With r2SCAN, we obtain for Sc3Ni2In3 in P-62m, #189 a spectral width of the indefinite-permittivity range of 0.00 eV and a mean imaginary part of the interband dielectric function from 800 to 2500 nm of 37.
With vdW-DF3-opt2, we obtain for In4PAsBiSb in Pm (remark: doubtful: it includes the strain energy of another functional's geometry) a formation energy per atom of -0.05 eV per atom.